Calculations on Zr4GeTe4 (C2/m) with r2SCAN+rVV10 yield a colour CIELAB (L*) of 72, a colour CIELAB (a*) of 1, a colour CIELAB (b*) of 9 and a colour CIELAB (C*) of 10. With r2SCAN meta-GGA, we obtain for orthorhombic Ru₅Ta₂As (Pbam, No. 55) a colour CIELAB (L*) of 79, a colour CIELAB (a*) of 1, a colour CIELAB (b*) of -3 and a colour CIELAB (C*) of 3. With r2SCAN meta-GGA, we obtain for tetragonal Ru₂Zr₃ (P4/mmm, No. 123) a colour CIELAB (L*) of 78, a colour CIELAB (a*) of 1, a colour CIELAB (b*) of 2 and a colour CIELAB (C*) of 3. Calculations on orthorhombic Nb₃Ti₂B₆ (Cmmm, No. 65) with r2SCAN meta-GGA yield a colour CIELAB (L*) of 75, a colour CIELAB (a*) of 2, a colour CIELAB (b*) of 3 and a colour CIELAB (C*) of 4.